Calculated properties

triclinic Sb₂(AsO₄)(PO₄) in P-1, triclinic | DFT (r2SCAN) | cell volume V (Z = 2) 351.8 Å³
monoclinic KCuH₂Te₂ in Pm, monoclinic | DFT (PBE) | cell volume V 167.1 Å³ | number of formula units Z 1 | volume per atom 27.85 Å³
tetragonal Yb₃O₄Cl in P4/mmm, tetragonal | DFT (r2SCAN) | cell volume V 127.0 Å³ | number of formula units Z 1
Cu2Ta4O11 in P21/c | DFT (r2SCAN) | cell volume V 833.0 Å³ | number of formula units Z 4
Ta4PtZn2 in P6/mmm | DFT (r2SCAN) | cell volume V 339.8 Å³ | number of atoms in the cell 21
monoclinic Zn₂Zr₃O₈ in C2/m, monoclinic | DFT (PBEsol) | cell volume V 329.4 Å³ | number of formula units Z 2
trigonal Ga₃NPAs in P3m1, trigonal | DFT (PBEsol) | cell volume V 107.4 Å³ | number of atoms in the cell 6 | volume per atom 17.90 Å³
rhombohedral Y₈SiSe₄S₃ in R-3m, rhombohedral | DFT (r2SCAN) | cell volume V (hexagonal axes) 1108 Å³ | number of formula units Z 3
monoclinic RbCuCoSe₃ in P2₁/m, monoclinic | DFT (r2SCAN) | cell volume V (12 atoms) 273.1 Å³
trigonal RuSF in P3m1, trigonal | optB86b-vdW | cell volume V (3 atoms) 46.17 Å³ | volume per atom 15.39 Å³
orthorhombic HfVSe₄ in Cmmm, orthorhombic | MACE-MPA-0 (machine-learned potential) | cell volume V (12 atoms) 287.3 Å³ | volume per atom 23.94 Å³
orthorhombic PbS in Cmcm, orthorhombic | rVV10 | cell volume V 215.9 Å³ | number of atoms in the cell 8
orthorhombic TaPt₂Cu in Pmmm, orthorhombic | DFT (PBEsol) | cell volume V 58.58 Å³ | number of atoms in the cell 4 | volume per atom 14.64 Å³
YZnGaO4 in C2/c | DFT (r2SCAN) | cell volume V (56 atoms) 686.6 Å³
rhombohedral SrAl₂ZrO₆ in R32, rhombohedral | MACE-MPA-0+D3(BJ) (machine-learned potential) | cell volume V (hexagonal axes) 308.9 Å³ | number of atoms in the cell 30
tetragonal V₄Pt₅Zn in P4/mmm, tetragonal | DFT (r2SCAN) | cell volume V (Z = 1) 142.2 Å³ | volume per atom 14.22 Å³
NaTlAs in C2/m | PET-MAD-S 1.6 (machine-learned potential) | cell volume V (Z = 4) 315.2 Å³
orthorhombic Cd₃SeTe₂ in Imm2, orthorhombic | PET-MAD-S 1.6 (machine-learned potential) | cell volume V 396.3 Å³ | number of formula units Z 2
rhombohedral La₂MgPtO₆ in R-3, rhombohedral | DFT (r2SCAN) | cell volume V (hexagonal axes, 30 atoms) 371.4 Å³
monoclinic FeCu₄Al₅ in C2/m, monoclinic | PET-OMat-S (machine-learned potential) | cell volume V 275.6 Å³ | number of atoms in the cell 20
tetragonal Ca₄ZnO₅ in I4, tetragonal | r2SCANh | cell volume V (20 atoms) 259.4 Å³
rhombohedral BiSbSeTe₂ in R3m, rhombohedral | MACE-MPA-0+D3(BJ) (machine-learned potential) | cell volume V (hexagonal axes) 465.0 Å³ | number of formula units Z 3
hexagonal K₂GeF₆ in P6₃mc, hexagonal | DFT (r2SCAN) | cell volume V 260.3 Å³ | number of atoms in the cell 18 | volume per atom 14.46 Å³
wurtzite CdS in P63mc | SevenNet-l3i5 (machine-learned potential) | cell volume V (4 atoms) 104.9 Å³
ScCu2 in I4/mmm | PET-MAD-S 1.6 (machine-learned potential) | cell volume V (Z = 2) 89.52 Å³
trigonal Sc₆O in P-31m, trigonal | DFT-LDA | cell volume V (Z = 1) 135.4 Å³
hexagonal BaCuBi in P-6m2, hexagonal | PET-MAD-S 1.6 (machine-learned potential) | cell volume V (Z = 1) 92.39 Å³ | volume per atom 30.80 Å³
orthorhombic ordered AlP₀.₄As₀.₂Sb₀.₄ in Imm2, orthorhombic | DFT (r2SCAN) | cell volume V 485.1 Å³ | number of atoms in the cell 20
tetragonal AgCu₂Ga in P4/mmm, tetragonal | hybrid DFT (HSE06) (remark: doubtful: it relaxed to a cell whose proportions differ from the given one's by over 8%) | cell volume V 56.85 Å³ | number of formula units Z 1
omega-phase Ti | PET-OMat-S (machine-learned potential) | cell volume V (3 atoms) 51.43 Å³
orthorhombic La₃TlIn in Imm2, orthorhombic | DFT (r2SCAN) | cell volume V (Z = 2) 327.2 Å³
tetragonal Ag₂CuZn in P4mm, tetragonal | OFR2 | cell volume V 58.36 Å³ | number of atoms in the cell 4